Simulation summary

formula, space group, method, volume of the conventional unit cell (Z = 4) [Å³], volume per atom [Å³]
β-O5SV, Pnma, r2SCAN+U, 329.6, 11.77